{"compound": "Ca3Pt2In", "space_group": "Immm", "method": "r2SCAN", "unit cell volume [Å³]": 292.8, "number of formula units Z": 2, "volume per atom [Å³]": 24.40}
{"compound": "α-copper(II) orthovanadate", "method": "PET-OMat-S (machine-learned potential)", "unit cell volume [Å³]": 170.7, "number of formula units Z": 1}
{"compound": "Ag2NiAl4", "space_group": "R-3m", "method": "PBEsol", "unit cell volume (hexagonal axes) [Å³]": 329.4, "number of formula units Z": 3}
{"compound": "In2BiTe", "space_group": "P4/mmm", "method": "optB86b-vdW", "cell volume (4 atoms) [Å³]": 121.8, "volume per atom [Å³]": 30.46}
{"compound": "Tl2CeO3", "space_group": "C2/m", "method": "r2SCAN", "conventional cell volume [Å³]": 448.1, "number of formula units Z": 4}
{"compound": "Ag2Al2SeS3", "space_group": "C2", "method": "r2SCAN", "unit cell volume [Å³]": 351.2, "number of formula units Z": 2}
{"compound": "LaSnSbS6", "space_group": "P312", "method": "PBEsol", "unit-cell volume [Å³]": 224.3, "number of atoms in the cell": 9}
{"compound": "ZrAg4", "space_group": "I4/m", "method": "r²SCAN+SOC", "unit cell volume (10 atoms) [Å³]": 179.6}
{"compound": "Y2S2Te", "space_group": "P-3m1", "method": "PBEsol", "unit cell volume [Å³]": 128.0, "number of atoms in the cell": 5, "volume per atom [Å³]": 25.60}
{"compound": "ThPdSn", "space_group": "F-43m", "method": "r²SCAN+rVV10", "unit-cell volume (12 atoms) [Å³]": 307.9}
{"compound": "PbZnSeTe", "space_group": "R3m", "method": "MACE-MPA-0+D3(BJ) (machine-learned potential)", "unit cell volume (hexagonal axes, Z = 3) [Å³]": 388.3}
{"compound": "YAg3PdO4", "space_group": "Cmce", "method": "r2SCAN", "unit cell volume [Å³]": 1050, "number of atoms in the cell": 72, "volume per atom [Å³]": 14.59}
{"compound": "HoD3-type terbium trihydride", "method": "r2SCAN", "unit-cell volume (Z = 6) [Å³]": 232.6}
{"compound": "Li4Co3TeO8", "space_group": "R-3m", "method": "PBE+U", "unit-cell volume (hexagonal axes, Z = 3) [Å³]": 469.0}
{"compound": "LuSbSe", "space_group": "I4/mmm", "method": "LDA", "unit cell volume [Å³]": 278.0, "number of formula units Z": 4}
{"compound": "Na2Li4V2O7", "space_group": "C2", "method": "PBE+U", "cell volume (30 atoms) [Å³]": 300.0}